ordered LaAl$_{0.75}$In$_{0.25}$ (C2/m) was studied in GGA-PBEsol (remark: without LO-TO splitting), where its highest zone-center phonon equals 294 cm-1.
Cs$_2$Hg$_2$Br$_2$I$_3$Cl (Pm) (+1.6% strain along [001], no Poisson relaxation) was studied in SevenNet-0 (machine-learned potential) (remark: doubtful: it relaxed to a cell whose proportions differ from the given one's by over 8%), where its energy relative to the unstrained cell equals 2.460 meV/atom and its uniaxial stress, positive in tension equals -0.054 GPa.
Within r2SCAN+rVV10, Cmcm Pd3S(110) on C2/c ZrMo2O8(001) (remark: this method failed a lab check: work of separation) is found to have a work of separation of 0.96 J/m².
SrCaMg (I4mm) was studied in r²SCAN, where its colour CIELAB (L*) equals 85, its colour CIELAB (a*) equals 2, its colour CIELAB (b*) equals 13 and its colour CIELAB (C*) equals 14.
SrLaCuTe3 (Pnma) was studied in r2SCAN+rVV10, where its distance to the next valence band equals 0.00 eV.
β-AlIn0.25Ga0.75O3/β-Al0.5Ga1.5O3 on β-Ga2O3(010) was studied in a dielectric-dependent hybrid + SOC, where its electron barrier from the first layer into the second equals -0.150 eV, its calculated first layer's gap equals 5.733 eV and its calculated second layer's gap equals 5.440 eV.
Sr$_2$Cu$_2$Ga (Immm) was studied in r²SCAN, where its daylight through a 10 nm film equals 41 %, its width of hyperbolic range equals 0.00 eV and its mean interband ε2 from 800 to 2500 nm equals 33.
In$_2$C$_3$N$_6$ (C2/m) (uniaxial strain ∥ [100]: -3%) was studied in r²SCAN (remark: without LO-TO splitting), where its highest zone-center phonon equals 2136 cm-1.
Cs (Im-3m) was studied in optB86b-vdW (remark: from a calculation that gave no moduli), where its elastic constant C44 equals 1.4 GPa and its elastic constant C66 equals 1.4 GPa. As measured, Cs (Im-3m) has a C44 of 1.48 GPa (bcc, single crystal, 78 K).
Within rVV10, ordered GaTe$_{0.125}$Se$_{0.875}$ (P3m1) (uniaxial strain ∥ [11-20]: -0.75%) is found to have a lowest optical phonon at the zone centre (negative if imaginary) of 11.78 cm⁻¹.
Within r²SCAN, Sr$_2$SnTe$_5$ (Cm) is found to have a mean distance to the nearest neighbour of 3.019 Å, a lattice constant a of 8.500 Å, a lattice constant c of 7.167 Å and a β of the conventional cell of 124.6 °.
BaAl$_2$Ge$_2$ (I4/mmm) was studied in r²SCAN, where its states at the Fermi level per eV per atom of its element (Ba 5d) equals 0.13, its states at the Fermi level per eV per atom of its element (Al 3p) equals 0.15, its states at the Fermi level per eV per atom of its element (Ge 4s) equals 0.050 and its states at the Fermi level per eV per atom of its element (Ge 4p) equals 0.29.
La$_2$AgZn$_2$ (P4/mbm) was studied in r²SCAN, where its states at the Fermi level per eV per atom of its element (La 5d) equals 1.22, its states at the Fermi level per eV per atom of its element (La 4f) equals 0.14, its states at the Fermi level per eV per atom of its element (Ag 4d) equals 0.050 and its states at the Fermi level per eV per atom of its element (Zn 3d) equals 0.011.
ordered Sc$_{0.5}$Al$_{0.5}$N (R-3m) (at 16 GPa) was studied in HSE06+BSE, where its refractive index at 589 nm with excitons equals 2.834.
MnIrCo$_4$ (F-43m) was studied in SevenNet-l3i5 (machine-learned potential), where its shear modulus (Hill average) equals 115.3 GPa, its Young's modulus (Hill average) equals 305.2 GPa, its elastic constant C11 equals 434.1 GPa, its elastic constant C12 equals 213.8 GPa, its elastic constant C44 equals 119.0 GPa and its Poisson's ratio (Hill average) equals 0.323.
Within r2SCAN+rVV10, a (10-10)-oriented surface of LuScTe$_2$ (P-3m1) is found to have a work function of 3.64 eV.